According to hybrid DFT (HSE06), orthorhombic Ba<sub>2</sub>NiUS<sub>5</sub> (space group Cmc2<sub>1</sub>, no. 36) has a computed direct band gap of 1.78 eV.
At the r2SCAN+U level, orthorhombic Ga<sub>3</sub>VO<sub>6</sub> (space group F222, no. 22) shows a computed direct band gap of 1.63 eV.
At the hybrid DFT (HSE06) level, C8H7N3OS (space group P21/c) shows a computed direct band gap of 3.29 eV and a computed fundamental gap including spin–orbit effects of 2.82 eV.
According to hybrid DFT (HSE06), trigonal Cu<sub>3</sub>ZrTeI<sub>5</sub> (space group P3<sub>1</sub>, no. 144) has a computed direct band gap of 1.84 eV and a computed fundamental gap including spin–orbit effects of 1.64 eV.